DFT results

| crystal | symmetry | system | method | remark | result |
|---|---|---|---|---|---|
| C<sub>10</sub>H<sub>12</sub>AgF<sub>3</sub>N<sub>2</sub>O<sub>2</sub> | P-1, #2 | - | r²SCAN+rVV10 | - | number of electrons in occupied 2p states per N atom 3.6; occupied N 2p band centre relative to the VBM -4.96 eV; number of electrons in occupied 1s states per H atom 0.7; occupied H 1s band centre relative to the VBM -5.37 eV; number of electrons in occupied 2p states per F atom 5.1; occupied F 2p band centre relative to the VBM -6.45 eV |
| nickel boride NiB<sub>4</sub> | R-3m, #166 | - | PET-OMat-S (machine-learned potential) | - | bulk modulus K 241 GPa |
| cesium thorium sulfide Cs<sub>2</sub>ThS<sub>3</sub> | C2/m, #12 | - | r²SCAN+rVV10 shifted to the HSE06 gap | - | n(589 nm, E ⊥ ab) 2.15; refractive index n along [010] at λ = 589 nm 2.19; refractive index along the a axis at 589 nm 2.20 |
| manganese niobium sulfide MnNb<sub>2</sub>S<sub>6</sub> | C2/m, #12 | - | HSE06 hybrid DFT | not the ground state; doubtful: it includes the strain energy of another functional's geometry | enthalpy of formation -0.94 eV per atom |
| nickel palladium indium telluride NiPd<sub>6</sub>InTe | P4/mmm, #123 | double counting: fixed, bands: pbesol, kelvin: 600 | PBEsol+DMFT at 600 K with a fixed double counting, paramagnetic | - | band gap of the paramagnetic state from DMFT 0.0 eV; largest long-lived local moment of the paramagnet along a single axis from dynamical mean-field theory 0.85 μ_B; maximum DMFT instantaneous local moment √⟨m_z²⟩ 1.05 μ_B |
| AlOsO4 | I41md | - | r2SCAN meta-GGA | - | bulk modulus K 250 GPa |
| manganese scandium oxide MnSc<sub>3</sub>O<sub>7</sub> | P2<sub>1</sub>, #4 | - | r²SCAN+U | - | elastic modulus c<sub>11</sub> 312 GPa; elastic modulus c<sub>12</sub> 126 GPa; elastic modulus c<sub>13</sub> 115 GPa; elastic modulus c<sub>22</sub> 340 GPa; elastic modulus c<sub>23</sub> 119 GPa; elastic modulus c<sub>33</sub> 308 GPa |
| Tm-Mg-Sn compound TmMgSn | I4/mmm, #139 | - | r²SCAN with spin–orbit coupling | The undoped crystal's own electrons and holes change the coefficient by 10 μV/K or more up to 10²⁰ per cm³ at 300 K, up to 10²¹ at 600 K and up to 10²¹ at 900 K, and the second set's often at heavier doping and lower temperature too. Those values hang on the overlap, and on giving electrons and holes the same relaxation time. r2SCAN can close a real gap. In the DFT code and without spin-orbit coupling, HSE06 gives these bands no gap | undoped electrical conductivity over relaxation time along the a axis at room temperature 230 ×10¹⁸ per Ω m s; undoped electrical conductivity over relaxation time along the a axis at 600 K 240 ×10¹⁸ per Ω m s; undoped electrical conductivity over relaxation time along the a axis at 900 K 240 ×10¹⁸ per Ω m s; c-axis electrical conductivity per relaxation time σ/τ of the undoped material at room temperature 97 ×10¹⁸ per Ω m s; c-axis electrical conductivity per relaxation time σ/τ of the undoped material at 600 K 96 ×10¹⁸ per Ω m s; c-axis electrical conductivity per relaxation time σ/τ of the undoped material at 900 K 97 ×10¹⁸ per Ω m s |
| C<sub>7</sub>H<sub>15</sub>NaO<sub>7</sub>Te | P2<sub>1</sub>, #4 | - | r²SCAN+rVV10 shifted to the HSE06 gap | - | refractive index n along [010] at λ = 589 nm 1.73; n(589 nm) at 35° from c 1.75; refractive index at 589 nm for light polarized at 30° to a 1.79 |
| ZrAg<sub>4</sub>Te<sub>3</sub>S | Cm, #8 | - | DFT (PBEsol) | - | softest optical mode frequency at q = 0 (negative if unstable) 36.10 cm-1 |
| SrBi2O4 | C2/m | - | HSE06+D3(BJ) | - | computed maximum bandgap in the neighbourhood of the Fermi energy 3.751 eV; computed gap between the highest occupied and lowest unoccupied levels 3.751 eV |
| barium lanthanum iron oxide Ba<sub>6</sub>La<sub>2</sub>Fe<sub>4</sub>O<sub>15</sub> | Cc, #9 | - | r²SCAN+U | - | N<sub>V</sub> (300 K) 3.1e+20 cm⁻³; energy offset ΔE to the next same-spin valence band 0.00 eV; energy distance to the opposite-spin VBM 0.04 eV |